Calculated properties

HSE06 run on In2Ga2PSb3 (space group Cm) finished: computed lowest direct band-gap energy E_dir = 0.605 eV
GGA-PBEsol run on Zr3P2O3 (space group Cmcm) finished: computed lowest direct band-gap energy E_dir = 0.350 eV